Computed values

1. In2 Mg1 S4 [Fd-3m], S on the In site, under the most favorable growth conditions for the defect: r2SCAN with HSE06 band edges (remark: further charges may be stable) formation energy with Fermi level at valence band top (charge +1) 1.14 eV, formation energy with Fermi level at valence band top (charge 0) 2.41 eV, formation energy with Fermi level at valence band top (charge -1) 4.25 eV, formation energy with Fermi level at valence band top (charge -2) 6.57 eV, formation energy with Fermi level at valence band top (charge -3) 8.77 eV
2. wolframite-type MnWO4, evaluated at temperature T = 600 K: r2SCAN+U cubic forces at classical thermal displacements percent of harmonic 21, four phonon percent of heat carrying phonons scattering 10, tunnelling percent of conductivity 16